First-principles data

Crystal  Space group  Theory  Result
Cs₂Au₂Hg  I4/mmm  GGA-PBE  unit cell volume (10 atoms) 519.7 Å³
xenotime YPO4  I41/amd  MACE-MPA-0+D3(BJ) (machine-learned potential)  unit cell volume (24 atoms) 290.8 Å³
Ta₅NbMo₄  P4/mmm  r²SCAN  unit cell volume 169.1 Å³; number of formula units Z 1
In₂Ga₂PSb₃  P4mm  GGA-PBEsol  unit cell volume 198.5 Å³; number of formula units Z 1